## orthorhombic Ca2Pt2Ag (Immm, no. 71), (011) face, terminated by Pt over Ca
r2SCAN results
WF: 3.19 eV